Computed values

Within r2SCAN+SOC, Li2B2S7 (C2/c, No. 15) is found to have a magnitude of the valence-band spin splitting of 0.00 meV, a valence-band spin-splitting coefficient α of 0.00 eV Å, a spin splitting Δ_CB of 0.00 meV and a SOC-induced spin-splitting parameter α (conduction band) of 0.00 eV Å.